First-principles data

[r2SCAN+D3(BJ)-ATM] Se in Cmme: volume of the unit cell (8 atoms) = 240.0 Å³, volume per atom = 30.00 Å³
[PET-OMat-S (machine-learned potential)] PtLa in Cmcm, no. 63: volume of the unit cell (8 atoms) = 204.1 Å³